Simulation summary

r2SCAN gives Ca2MnN3 (space group C2/c) an E_above_hull of 0.0 meV/atom, a cohesive energy Ec of 4.61 eV/atom and a mass density of 3.65 g cm⁻³.

r2SCAN+rVV10 predicts that triclinic NaSmCl4 (space group P-1) (remark: 4f levels left out) has an E_above_hull of 24 meV/atom and a mass density of 3.46 g cm⁻³.

r2SCAN+U gives monoclinic Sr2CoReO6 (space group P2_1/c) an E_above_hull of 0.0 meV/atom, a mass density of 6.93 g cm⁻³ and a heat of formation with spin-orbit effects included of -2.427 eV/atom.

r2SCAN+rVV10 gives triclinic C14H15N5S2 (space group P-1) an E_above_hull of 237 meV/atom, a cohesive energy Ec of 4.79 eV/atom and a mass density of 1.46 g cm⁻³.

r2SCAN+rVV10 gives Na2MnHfTe4 (space group P2/m) an E_above_hull of 22 meV/atom, a cohesive energy Ec of 3.74 eV/atom, a mass density of 5.87 g cm⁻³ and a heat of formation with spin-orbit effects included of -0.931 eV/atom.

r2SCAN+U predicts that triclinic Ca3Cr3(PO4)4 (space group P-1) has an E_above_hull of 25 meV/atom and a mass density of 3.28 g cm⁻³.

r2SCAN predicts that Mg2B2O5 (space group P21/c) has an E_above_hull of 0.0 meV/atom, a cohesive energy Ec of 6.18 eV/atom and a mass density of 2.91 g cm⁻³. In the lab, Mg2B2O5 (P21/c) shows a density of 2.91 g/cm³ (suanite, calculated from X-ray cell).

r2SCAN+rVV10 gives monoclinic C6H12N6O8Pt (space group P2_1/c) an E_above_hull of 94 meV/atom, a cohesive energy Ec of 4.67 eV/atom, a mass density of 2.75 g cm⁻³ and a heat of formation with spin-orbit effects included of -0.665 eV/atom.

r2SCAN+rVV10 gives Ho7FeI12 (space group R-3) (remark: 4f levels left out) an E_above_hull of 0.0 meV/atom, a mass density of 6.37 g cm⁻³ and a μ_net without 4f moments of 1 μB per formula unit. In the lab, it shows a density of 6.323 g/cm³ (single crystal, 293 K, X-ray density, single-crystal X-ray diffraction).

r2SCAN gives rhombohedral KPO2NH (space group R-3) an E_above_hull of 0.0 meV/atom, a cohesive energy Ec of 4.53 eV/atom and a mass density of 2.49 g cm⁻³.

r2SCAN gives Ca2SeS (space group P4/nmm) an E_above_hull of 11 meV/atom, a cohesive energy Ec of 4.79 eV/atom and a mass density of 3.22 g cm⁻³.

r2SCAN+rVV10 gives monoclinic C19H18O2 (space group P2_1) an E_above_hull of 187 meV/atom, a cohesive energy Ec of 5.07 eV/atom and a mass density of 1.28 g cm⁻³.

r2SCAN+rVV10 predicts that RbDyS2 (space group R-3m) (remark: 4f levels left out) has an E_above_hull of 0.0 meV/atom and a mass density of 4.83 g cm⁻³.

r2SCAN+rVV10 predicts that triclinic KOsONBr5 (space group P-1) has an E_above_hull of 34 meV/atom, a cohesive energy Ec of 3.43 eV/atom, a mass density of 4.22 g cm⁻³ and a heat of formation with spin-orbit effects included of -0.693 eV/atom.

r2SCAN predicts that monoclinic In3PuS6 (space group P2_1/m) has an E_above_hull of 34 meV/atom, a cohesive energy Ec of 3.90 eV/atom, a mass density of 5.86 g cm⁻³ and a heat of formation with spin-orbit effects included of -1.075 eV/atom.

r2SCAN predicts that Na2EuIO6 (space group P21/c) has an E_above_hull of 0.0 meV/atom, a cohesive energy Ec of 3.91 eV/atom, a mass density of 5.40 g cm⁻³ and a heat of formation with spin-orbit effects included of -1.642 eV/atom.